{"compound": "SnAu2S3", "space_group": "No. 36", "method": "DFT-HSE06", "calculated Eg (1L) [eV]": 2.33}
{"compound": "NiMg2Cl6", "space_group": "No. 12", "method": "DFT-HSE06", "calculated Eg (1L) [eV]": 4.48}